Calculated properties

With DFT-r2SCAN, we obtain for cubic CaAu₂Sn (Fm3̄m, No. 225) a compression modulus of 73 GPa. With DFT-PBEsol, we obtain for tetragonal FePt₂Zn (P4/mmm, No. 123) a unit cell dimension a of 2.769 Å, a lattice parameter c of 7.156 Å, a ρ of 15.48 g/cm³, a mean distance to the closest neighbouring atom of 2.644 Å, a minimum distance from Zn to its nearest neighbors of 2.669 Å and a longest Zn–X distance (X = first-shell neighbor) of 2.769 Å. With r2SCAN + SOC, we obtain for electrons as charge carriers in cubic CdPd₃O₄ (Pm3̄n, No. 223) (remark: The undoped crystal's own electrons and holes change the coefficient by 10 μV/K or more up to 10²¹ per cm³ at 300 K, up to 10²¹ at 600 K and up to 10²¹ at 900 K, and the second set's often at heavier doping and lower temperature too. Those values, of which some even have their sign reversed, hang on the overlap, and on giving electrons and holes the same relaxation time. r2SCAN can close a real gap) an absolute Seebeck coefficient S(T = 600 K) at doping level N = 1e+18 cm⁻³ of 17 μV K⁻¹, an absolute Seebeck coefficient S(T = 600 K) at doping level N = 1e+19 cm⁻³ of 16 μV K⁻¹, an absolute Seebeck coefficient S(T = 600 K) at doping level N = 1e+20 cm⁻³ of 5 μV K⁻¹ and an absolute Seebeck coefficient S(T = 600 K) at doping level N = 1e+21 cm⁻³ of -56 μV K⁻¹. As measured, unstrained LaLuO3 (perovskite, Pnma) has a static permittivity of 22 (single crystal). Calculations on orthorhombic lanthanum lutetium oxide (Pnma, No. 62) (+2% biaxial strain in the (001) plane) with DFT-PBEsol yield a low-frequency dielectric constant of 35.